{"compound": "CuAlBr4 (cuprous aluminum tetrabromide)", "space_group": "P-42c", "system": "thulium on the copper site", "method": "r2SCAN+rVV10 with HSE06 band edges", "unpaired electrons outside 4f shells (charge +2)": 0.00, "unpaired electrons outside 4f shells (charge +1)": 1, "unpaired electrons outside 4f shells (charge 0)": 0.00, "unpaired electrons outside 4f shells (charge -2)": 0.00}
{"compound": "ZrSnS3", "space_group": "Pnma", "system": "Tm on Sn's site", "method": "r2SCAN+rVV10 with HSE06 band edges", "remark": "further charges may be stable", "unpaired electrons outside 4f shells (charge +1)": 0.00, "unpaired electrons outside 4f shells (charge 0)": 1}